{"compound": "RbLiWO4", "space_group": "Cc", "method": "r²SCAN", "electron band mass [m_e]": 0.71}
{"compound": "AgFeCr₂O₈", "space_group": "No. 164", "method": "r2SCAN+U", "electron band mass [m_e]": 1.80}
{"compound": "Y₄C₃", "space_group": "No. 220", "method": "r²SCAN", "electron band mass [m_e]": 0.22}
{"compound": "FrCr₅Se₈", "space_group": "No. 12", "method": "r²SCAN", "electron band mass [m_e]": 1.30}
{"compound": "Tl2Mn2Cl7", "space_group": "C2/m", "method": "r2SCAN+U+rVV10", "electron band mass [m_e]": 9.20}
{"compound": "BaB₂Te₂S₆", "space_group": "No. 2", "method": "r2SCAN+rVV10", "electron band mass [m_e]": 1.60}
{"compound": "Rb₂SmHoTe₄", "space_group": "No. 10", "method": "r2SCAN+rVV10", "electron band mass [m_e]": 0.51}
{"compound": "LaInTeO₆", "space_group": "No. 163", "method": "r²SCAN", "electron band mass [m_e]": 0.52}